First-principles data

r2SCAN meta-GGA predicts that Sc2CoNiGa10 in P4/mmm has a stiffness matrix element C11 of 203 GPa, a stiffness matrix element C12 of 33.6 GPa, a stiffness matrix element C13 of 63.8 GPa, a stiffness matrix element C33 of 196 GPa, a stiffness matrix element C44 of 51.0 GPa and a stiffness matrix element C66 of 47.1 GPa.
r2SCAN meta-GGA predicts that BiNb3Ti4 in P4/mmm has a stiffness matrix element C11 of 165 GPa, a stiffness matrix element C12 of 87.0 GPa, a stiffness matrix element C13 of 104 GPa, a stiffness matrix element C33 of 162 GPa, a stiffness matrix element C44 of 59.8 GPa and a stiffness matrix element C66 of 32.3 GPa.
r2SCAN meta-GGA predicts that Cu3MnSr2Ge4 in P-4m2 has a stiffness matrix element C11 of 127 GPa, a stiffness matrix element C12 of 40.1 GPa, a stiffness matrix element C13 of 54.6 GPa, a stiffness matrix element C33 of 122 GPa, a stiffness matrix element C44 of 50.0 GPa and a stiffness matrix element C66 of 37.6 GPa.
r2SCAN meta-GGA predicts that GaCu2Mg2 in Immm has a stiffness matrix element C44 of 25.7 GPa, a stiffness matrix element C55 of 30.2 GPa and a stiffness matrix element C66 of 67.2 GPa.
r2SCAN meta-GGA predicts that Pt3Rh2Fe3 in Immm has a stiffness matrix element C44 of 126 GPa, a stiffness matrix element C55 of 96.4 GPa and a stiffness matrix element C66 of 117 GPa.
r2SCAN meta-GGA predicts that Ru2BaGe2 in Fddd has a stiffness matrix element C11 of 110 GPa, a stiffness matrix element C12 of 70.8 GPa, a stiffness matrix element C13 of 97.9 GPa, a stiffness matrix element C22 of 186 GPa, a stiffness matrix element C23 of 81.0 GPa and a stiffness matrix element C33 of 174 GPa.
r2SCAN meta-GGA predicts that RhFe4V in Cmmm has a stiffness matrix element C11 of 307 GPa, a stiffness matrix element C12 of 138 GPa, a stiffness matrix element C13 of 90.3 GPa, a stiffness matrix element C22 of 234 GPa, a stiffness matrix element C23 of 130 GPa and a stiffness matrix element C33 of 303 GPa.
r2SCAN meta-GGA gives Zn5Ba in Cmcm a stiffness matrix element C11 of 101 GPa, a stiffness matrix element C12 of 38.1 GPa, a stiffness matrix element C13 of 29.4 GPa, a stiffness matrix element C22 of 94.6 GPa, a stiffness matrix element C23 of 45.3 GPa and a stiffness matrix element C33 of 96.7 GPa.
r2SCAN+rVV10 gives Ba6IrO2 in C2/c a stiffness matrix element C44 of 8.7 GPa, a stiffness matrix element C55 of 6.0 GPa, a stiffness matrix element C66 of 4.6 GPa, a stiffness matrix element C15 of -1.7 GPa, a stiffness matrix element C25 of -0.4 GPa and a stiffness matrix element C35 of -4.0 GPa.
r2SCAN meta-GGA gives GaLa5 in C2/m a stiffness matrix element C46 of -3.3 GPa.
r2SCAN meta-GGA predicts that Al5Pt2Mg in Immm has a stiffness matrix element C11 of 91.1 GPa, a stiffness matrix element C12 of 85.9 GPa, a stiffness matrix element C13 of 102 GPa, a stiffness matrix element C22 of 204 GPa, a stiffness matrix element C23 of 80.8 GPa and a stiffness matrix element C33 of 151 GPa.
r2SCAN+rVV10 gives C12H9ClMnN8 in P-1 a stiffness matrix element C24 of 2.8 GPa, a stiffness matrix element C25 of 0.0 GPa, a stiffness matrix element C26 of 5.5 GPa, a stiffness matrix element C34 of 1.8 GPa, a stiffness matrix element C35 of -3.1 GPa and a stiffness matrix element C36 of 0.6 GPa.